We ran DFT (PBEsol) on platinum lead antimonide (Pt2PbSb) (Pmmn, orthorhombic) and found that its cell volume (8 atoms) is 169.8 Å³. We ran r2SCAN meta-GGA on cotunnite-type CaH2 (Pnma, orthorhombic) and found that its cell volume is 142.1 Å³ and its number of atoms in the cell is 12.